Computed values

formula  symmetry  functional  remark  result
Ba₂SiN₂Cl₂  C2/m  r2SCAN+rVV10  -  cell volume (14 atoms) 361.6 Å³
Bi17Se4  R-3m  r2SCAN+D4  -  volume of the unit cell (hexagonal axes, Z = 3) 2134 Å³
TiSn₂S₆  P-31m  DFT (LDA)  doubtful: it relaxed to a cell whose proportions differ from the given one's by over 8%  unit cell volume 184.2 Å³; number of formula units Z 1; volume per atom 20.47 Å³
WTiS₄  Imma  r2SCAN+D3(BJ)  -  cell volume V (24 atoms) 437.2 Å³
Sn₅Sb₂Te₈  I4/mmm  r2SCAN+rVV10  -  unit-cell volume (Z = 2) 961.2 Å³
Hf2MgB6  R-3m  DFT-PBE  -  cell volume V (hexagonal axes) 267.4 Å³; number of atoms in the cell 27
HfTa₂VO₈  C222  DFT-PBEsol  -  conventional cell volume 307.8 Å³; number of atoms in the cell 24
Bi2Ni3Mn2O12  R3  DFT-r2SCAN  -  volume of the unit cell (hexagonal axes) 604.2 Å³; number of formula units Z 3
BiNbO4  P2/c  DFT-PBE  -  unit cell volume 163.3 Å³; number of atoms in the cell 12; volume per atom 13.61 Å³
HfNbGe₄  F222  DFT-PBEsol  -  unit cell volume 401.5 Å³; number of atoms in the cell 24; volume per atom 16.73 Å³
YTaMo₂W₂  Imm2  MACE-MPA-0 (machine-learned potential)  -  volume of the conventional unit cell (12 atoms) 221.6 Å³; volume per atom 18.47 Å³
SrPbZrHfO6  I-4  DFT-PBEsol  -  conventional cell volume 274.3 Å³; number of formula units Z 2; volume per atom 13.71 Å³
Tl₂CuSbS₄  I-42m  WC  -  unit cell volume (16 atoms) 436.4 Å³
MoAl5  P6322  EAM (force field)  -  unit cell volume 204.5 Å³; number of formula units Z 2; volume per atom 17.04 Å³
Li₄H₁₆AsP₃C₄O₁₂  P1  MACE-MPA-0+D3(BJ) (machine-learned potential)  doubtful: the cell isn't fully relaxed  cell volume (Z = 1) 415.3 Å³
LaTiNiAs₂  I-4m2  PET-OMat-S (machine-learned potential)  -  cell volume 195.8 Å³; number of formula units Z 2
LiNCO  R3m  OFR2  -  unit cell volume (hexagonal axes) 126.3 Å³; number of atoms in the cell 12
Li₂Cu₂ThSe₄  C2/m  DFT-r2SCAN  -  unit-cell volume (18 atoms) 394.2 Å³
TaVPt₆  Pmm2  DFT-PBEsol  -  cell volume 119.4 Å³; number of atoms in the cell 8
MoRh4  I4/mmm  PET-MAD-S 1.6 (machine-learned potential)  -  unit cell volume (10 atoms) 140.7 Å³
LaFeO₃ perovskite  Pnma  r2SCAN+U  -  conventional cell volume (Z = 4) 244.4 Å³
ordered Ba₂.₅Sr₀.₅Zn  I4/mmm  BEEF-vdW  -  cell volume 768.6 Å³; number of atoms in the cell 16
GaB7N8  Imm2  rev-vdW-DF2  -  volume of the unit cell 312.6 Å³; number of atoms in the cell 32
V7Se8  P-3m1  r2SCAN+D4  -  unit cell volume (15 atoms) 282.6 Å³; volume per atom 18.84 Å³
NaPO₃  P2₁  r2SCAN+rVV10  -  unit cell volume (Z = 2) 125.3 Å³
alpha-WB  I41/amd  BLYP  -  unit cell volume (Z = 8) 173.1 Å³
ScGaO₃  R3c  r2SCAN+D3(BJ)-ATM  -  unit cell volume (hexagonal axes) 316.0 Å³; number of atoms in the cell 30
SrHgAsH  P3m1  MACE-MPA-0+D3(BJ) (machine-learned potential)  -  volume of the unit cell (4 atoms) 83.23 Å³
Hf2ZrCN  R3m  PET-MAD-S 1.6 (machine-learned potential)  -  unit cell volume (hexagonal axes) 220.9 Å³; number of formula units Z 3
Ge₂SnSiO₈  Pmmm  rigid-ion Morse (force field)  -  volume of the conventional unit cell 116.9 Å³; number of formula units Z 1; volume per atom 9.744 Å³
AlBNAs  P3m1  r2SCAN+rVV10  -  unit cell volume 147.8 Å³; number of formula units Z 3; volume per atom 12.31 Å³
YNi₄In  Cmmm  DFT-r2SCAN  -  unit cell volume 180.0 Å³; number of atoms in the cell 12